Ru2IrO6(11-21) slab (P321, no. 150) / the study of adsorption in BEEF-vdW (on RPBE's structures) / standard deviation of the hydrogen adsorption energy over the BEEF-vdW ensemble 0.18 eV / standard deviation of the sulfur adsorption energy over the BEEF-vdW ensemble 0.22 eV / σ_BEEF-vdW(ΔE_ads(H) − ΔE_ads(S)) 0.16 eV